Calculated properties

Calculations on Yb<sub>Hf</sub> in a-HfO<sub>2</sub> (mean across sites) with DFT-HSE06 (remark: this method missed its lab check; a learned potential made the glass) yield a vertical level above valence band (charge 0 to -1) of 2.42 eV, a vertical level below conduction band (charge 0 to -1) of 3.17 eV, a vertical level above valence band (charge -2 to -1) of 3.92 eV and a vertical level below conduction band (charge -2 to -1) of 1.69 eV.
Calculations on Pt<sub>Zr</sub> in a-ZrO<sub>2</sub> (mean across sites) with DFT-HSE06 (remark: this method missed its lab check; a learned potential made the glass) yield a vertical level above valence band (charge +1 to 0) of 1.98 eV, a vertical level below conduction band (charge +1 to 0) of 3.23 eV, a vertical level above valence band (charge 0 to +1) of 0.16 eV, a vertical level below conduction band (charge 0 to +1) of 5.06 eV, a vertical level above valence band (charge 0 to -1) of 4.59 eV and a vertical level below conduction band (charge 0 to -1) of 0.62 eV.
Calculations on Ce on La's site in amorphous La2Si2O7 (mean over sites) with DFT-HSE06 (remark: this method missed its lab check; a learned potential made the glass) yield a vertical level above valence band (charge +1 to 0) of 3.56 eV, a vertical level below conduction band (charge +1 to 0) of 2.27 eV, a vertical level above valence band (charge 0 to +1) of 0.73 eV and a vertical level below conduction band (charge 0 to +1) of 5.11 eV.
With DFT-HSE06, we obtain for F<sub>O</sub> in a-Al<sub>2</sub>O<sub>3</sub> (mean across sites) (remark: this method missed its lab check; a learned potential made the glass) a vertical level above valence band (charge 0 to +1) of 2.96 eV and a vertical level below conduction band (charge 0 to +1) of 2.50 eV.